Computed values

ZrV2C3 in I4/mmm, #139 by DFT (PBEsol) -> elastic stiffness constant C33 593.0 GPa, elastic stiffness constant C44 161.1 GPa, free-carrier plasma energy averaged over all directions 4.844 eV, ħω_p,ab 4.726 eV, unscreened plasma frequency along c 5.072 eV, direction-averaged ρλ 8.693 10⁻¹⁶ Ω m²